We ran r2SCAN on La3Mg2Pd6 (Im-3m) and found that its NN Mg–Pd separation is 2.73 Å and its NN La–Pd separation is 2.98 Å. We ran HSE06 on CaLa2Se4 (P2/m) and found that its calculated minimum direct band gap is 2.02 eV and its calculated band gap in the presence of spin-orbit coupling is 1.94 eV. We ran r2SCAN+rVV10 on CaSnCl4 (C2/m) and found that its atomic volume is 28.6 Å³/atom. When VFeCo4Ga2 (R-3m) is calculated with r2SCAN+DMFT at 600 K with a fixed double counting, the relative change in resistivity for a tenfold reduction in the assumed scattering rate is 15 %, the DMFT-calculated S²/ρ in the PM phase at 600 K is 3.3 μW/(cm K²) and the paramagnetic DMFT electronic thermal conductivity at 600 K is 7.5 W/m-K. When NbFeSb (F-43m) is calculated with r2SCAN (remark: signs depend on the cell's orientation), the d14 (SHG) is 125 pm/V. We ran r2SCAN on Sr5Ge3 (I4/mcm) and found that its dip position in the reflection spectrum is 720 nm and its minimum reflectance of the dip is 36 %. We ran r2SCAN on AlTaO4 (Pnc2) and found that its powder d_eff is 1.36 pm/V, its largest nonlinear optical coefficient d with fundamental and second harmonic polarised in the same direction is 2.51 pm/V and its Miller coefficient is 0.037 pm/V. We ran r2SCAN on FeNi12Al3 (P4/mmm) and found that its plasma energy is 3.81 eV, its √⟨v_F²⟩ is 3.53 ×10⁵ m/s, its ρ·λ is 14.3 ×10⁻¹⁶ Ω m², its smallest principal plasma frequency is 3.12 eV, its largest intraband plasma frequency is 4.11 eV and its electrical resistivity times electron mean free path (ρ·λ) for transport along the best axis is 12.3 ×10⁻¹⁶ Ω m². We ran SevenNet-0 (machine-learned potential) on YMnCuAs2 (I-4m2) (remark: not the ground state) and found that its frequency of the lowest Γ-point optical mode (negative values denote imaginary frequencies) is 30.26 1/cm. We ran r2SCAN on BaGaF6 (R-3m) and found that its optical absorption per unit volume of a small spherical particle in water between 400 and 700 nm is 1.3 μm²/μm³ and its optical absorption per unit volume of a small spherical particle in water between 700 and 1350 nm is 14 μm²/μm³. We ran r2SCAN+rVV10 on non-crystalline Ga12Ge11As28Se49 (at.%) (remark: a learned potential made the glass) and found that its mass density is 4.65 g/cm³. We ran r2SCAN + spin-orbit coupling on BaSb2Xe5F22 (Fmmm) and found that its valence-band spin splitting Δv is 0.00 meV, its spin-splitting coefficient αVB is 0.00 eV Å, its conduction-band spin splitting Δc is 0.00 meV and its coefficient α of the linear-in-k spin splitting in the conduction band is 0.00 eV Å. When CoIrGe2 (Pmn21) (-2% [010] uniaxial strain) is calculated with PBEsol, the frequency of the lowest Γ-point optical mode (negative values denote imaginary frequencies) is 72.72 1/cm. When electrons in Ba2InO3Br (P4/nmm) is calculated with HSE06 + spin-orbit coupling, the S (600 K, doping 1e+18 cm⁻³) is -459 uV/K, the S (600 K, doping 1e+19 cm⁻³) is -265 uV/K and the S (600 K, doping 1e+20 cm⁻³) is -107 uV/K. When Fe3B (P42/n) is calculated with r2SCAN, the local magnetic moment on B is -0.22 Bohr magnetons. We ran r2SCAN on ScNbCN (P-6m2) (2/2 superlattice) and found that its ρ is 5.999 g/cm³, its average nearest-neighbor distance ⟨dNN⟩ is 2.238 Å, its cell parameter a is 3.130 Å, its c-axis length is 10.70 Å, its average distance d_avg from N to the 6 nearest atoms is 2.245 Å and its average distance d_avg from C to the 6 nearest atoms is 2.251 Å. We ran r2SCAN on Cs2Li14Pb3O14 (Immm) and found that its phonon free energy at 50 K is 66 meV per atom, its phonon free energy at 100 K is 64 meV per atom, its phonon free energy at 200 K is 56 meV per atom, its phonon free energy at 298 K is 40 meV per atom, its phonon free energy at 600 K is -44 meV per atom and its phonon free energy at 1000 K is -211 meV per atom. When BaCa2Mg (P4/mmm) is calculated with r2SCAN, the formation energy is -0.01 eV per atom. We ran r2SCAN on MgNi5P2 (Immm) and found that its atomic volume is 12.1 Å³/atom. We ran LDA on Y4SiO8 (C2/m) and found that its calculated minimum direct band gap is 3.451 eV. We ran r2SCAN on Rb2TiSi3O9 (P63/m) (at 600 K) and found that its percentage ratio of third-order to harmonic forces under classical thermal sampling is 21, its percent of heat-carrying phonon scattering due to four-phonon processes is 21 and its off-diagonal contribution to lattice thermal conductivity in percent is 45. When double perovskite Sm2CoMnO6 is calculated with r2SCAN+U, the elastic constant C11 is 285 GPa, the elastic constant C12 is 145 GPa, the elastic constant C13 is 132 GPa, the elastic constant C22 is 245 GPa, the elastic constant C23 is 135 GPa and the elastic constant C33 is 301 GPa. We ran r2SCAN+rVV10 with HSE06 band edges on the Br_Se defect in orthorhombic SiSe2 (Ibam) and found that its unpaired-electron count n_unp at a net charge of +1 is 0.00, its unpaired-electron count n_unp at a net charge of 0 is 1 and its unpaired-electron count n_unp at a net charge of -1 is 0.00. When TiSi2O6 (C222) is calculated with PBEsol, the formation energy is -2.92 eV per atom.